DFT results

With DFT (r2SCAN), we obtain for rhombohedral yttrium gallium hydride YGaH6 (space group R-3m) (+1% biaxial strain in the (0001) plane) (remark: without LO-TO splitting) a highest Γ-point phonon frequency of 1631 cm⁻¹.
Calculations on hexagonal Mg2ZnBN3 (space group P63/mmc) with DFT (PBEsol) (remark: without LO-TO splitting) yield a highest Γ-point phonon frequency of 1835 cm⁻¹.